DFT results

formula; symmetry; functional; remark; result
CuAgZn₃; Pnma, no. 62; DFT (r2SCAN); -; "cell volume 280.6 Å³; number of formula units Z 4"
Ti₄RuPd; P4/mmm, no. 123; PET-OMat-S (machine-learned potential); -; "cell volume 94.12 Å³; number of formula units Z 1"
GaAl₂PAs₂; C2/m, no. 12; MACE-MPA-0 (machine-learned potential); -; "cell volume V 214.2 Å³; number of formula units Z 2"
CuZn₂Ga; P4/mmm, no. 123; HISS; -; "unit cell volume (4 atoms) 58.24 Å³; volume per atom 14.56 Å³"
antifluorite Li₂Se; Fm3̄m, no. 225; HSE06+D3; -; "volume of the conventional unit cell 195.7 Å³; number of formula units Z 4"
Hf₆TiN₈; Fm3̄m, no. 225; DFT (r2SCAN); -; "unit cell volume 711.0 Å³; number of formula units Z 4; volume per atom 11.85 Å³"
Mg₆Bi₂PN; Fm3̄m, no. 225; DFT (r2SCAN); -; unit cell volume (Z = 4) 797.6 Å³
LaCu₂Si₂; I4/mmm, no. 139; PW91; -; volume of the unit cell (10 atoms) 173.0 Å³
BaAgS₂; Cmcm, no. 63; DFT (PBEsol); -; unit cell volume (Z = 4) 404.5 Å³
In2S3; R-3c; MACE-MPA-0 (machine-learned potential); -; unit cell volume (hexagonal axes, 30 atoms) 678.8 Å³
Fe₃Co; Cmmm, no. 65; MEAM (force field); -; "cell volume (8 atoms) 92.51 Å³; volume per atom 11.56 Å³"
ZrTi₂Ir; Ama2, no. 40; DFT (PBEsol); -; "unit-cell volume 264.9 Å³; number of atoms in the cell 16"
Li₄OBr₂; I4/mmm, no. 139; optPBE-vdW; -; "unit-cell volume 214.7 Å³; number of formula units Z 2"
La₂Rh₂In₃; C2/m, no. 12; MACE-MPA-0 (machine-learned potential); -; "volume of the conventional unit cell 332.9 Å³; number of atoms in the cell 14"
CSi₅; P3m1, no. 156; DFT (r2SCAN); -; "unit cell volume (6 atoms) 100.6 Å³; volume per atom 16.77 Å³"
KCuMnCl₆; P312, no. 149; DFT (PBEsol); doubtful; "conventional cell volume 229.2 Å³; number of atoms in the cell 9; volume per atom 25.47 Å³"
La₂Rh₃Al; R3̄m, no. 166; DFT (r2SCAN); -; "unit cell volume (hexagonal axes) 345.1 Å³; number of formula units Z 3"
Co₆Zn₃SiGe₂; Cmmm, no. 65; DFT (PBEsol); doubtful: it relaxed to a cell whose proportions differ from the given one's by over 8%; "unit cell volume 268.8 Å³; number of formula units Z 2; volume per atom 11.20 Å³"
Sr₅Nb₂V₂O₁₅; P3m1, no. 156; DFT (PBEsol); -; "cell volume 296.4 Å³; number of atoms in the cell 24"
C2H6N8O3; P-1; r2SCAN+rVV10; -; "volume of the unit cell 353.4 Å³; number of atoms in the cell 38"
Sr2LaRu3O9; P-3m1; hybrid DFT (HSE06); -; "volume of the conventional unit cell (Z = 1) 183.6 Å³; volume per atom 12.24 Å³"
ZnSbAs; P3m1, no. 156; DFT (PBEsol); -; "cell volume V 63.10 Å³; number of atoms in the cell 3; volume per atom 21.03 Å³"
Pb₂NiWO₆; C2/m, no. 12; CHGNet 0.3.0 (machine-learned potential); -; conventional cell volume (20 atoms) 261.9 Å³
InGa₃NAs₃; Pm, no. 6; SevenNet-0 (machine-learned potential); -; "unit cell volume 174.2 Å³; number of formula units Z 1"
TlPd₂Se₃; R3̄m, no. 166; r2SCAN+rVV10; -; "conventional cell volume (hexagonal axes) 839.2 Å³; number of atoms in the cell 36"
LaTaP₂Cl₂; R3̄m, no. 166; DFT (PBEsol); -; "conventional cell volume (hexagonal axes) 397.6 Å³; number of formula units Z 3"
K3NaIn4Te8; P422; DFT (r2SCAN); -; "volume of the conventional unit cell 549.9 Å³; number of formula units Z 1"
Zr₂Pt₆B; Fm3̄m, no. 225; DFT (PBEsol); -; "cell volume V 554.1 Å³; number of atoms in the cell 36; volume per atom 15.39 Å³"
NiAg3; Pm-3m; DFT (PBEsol); -; "volume of the unit cell 60.33 Å³; number of formula units Z 1"
C₁₀H₈Br₂Fe; P2₁, no. 4; rVV10; -; cell volume V (Z = 2) 474.3 Å³
KScPo₂; P6₃/mmc, no. 194; DFT (PBEsol); -; "volume of the conventional unit cell 271.4 Å³; number of atoms in the cell 8"
KB₂H₇; Iba2, no. 45; DFT (r2SCAN); -; "volume of the unit cell 427.2 Å³; number of atoms in the cell 40; volume per atom 10.68 Å³"